Calculated properties

Ba2ScSbO6 (space group Fm-3m); Boltzmann equation in r2SCAN; anisotropy factor κ_lat(max)/κ_lat(min) at T = 300 K from the BTE with the r2SCAN meta-GGA 1.00; smallest principal value of the lattice thermal conductivity tensor at 300 K from the Boltzmann transport equation with r²SCAN 8.98 W/(m·K); mode-averaged phonon linewidth normalized by frequency at 300 K with the r2SCAN meta-GGA 1.5 %; direction-averaged lattice contribution to the thermal conductivity at 300 K from Boltzmann transport theory at the r2SCAN level 8.98 W/(m·K)
Au2O3 (space group Fdd2); Boltzmann equation in r2SCAN; anisotropy factor κ_lat(max)/κ_lat(min) at T = 300 K from the BTE with the r2SCAN meta-GGA 2.67; smallest principal value of the lattice thermal conductivity tensor at 300 K from the Boltzmann transport equation with r²SCAN 19.14 W/(m·K); mode-averaged phonon linewidth normalized by frequency at 300 K with the r2SCAN meta-GGA 0.6 %; direction-averaged lattice contribution to the thermal conductivity at 300 K from Boltzmann transport theory at the r2SCAN level 36.28 W/(m·K)
Mg3NiO4 (space group Pm-3m); Boltzmann equation in r2SCAN (remark: without scattering by spins); anisotropy factor κ_lat(max)/κ_lat(min) at T = 300 K from the BTE with the r2SCAN meta-GGA 1.00; smallest principal value of the lattice thermal conductivity tensor at 300 K from the Boltzmann transport equation with r²SCAN 39.43 W/(m·K); orientationally averaged κ_lat at 300 K from r2SCAN 39.43 W/(m·K)
AgIn3As2Se2 (space group P-4m2); Boltzmann equation in r2SCAN (remark: without scattering by electrons); anisotropy factor κ_lat(max)/κ_lat(min) at T = 300 K from the BTE with the r2SCAN meta-GGA 2.15; smallest principal value of the lattice thermal conductivity tensor at 300 K from the Boltzmann transport equation with r²SCAN 1.20 W/(m·K); direction-averaged lattice contribution to the thermal conductivity at 300 K from Boltzmann transport theory at the r2SCAN level 2.13 W/(m·K)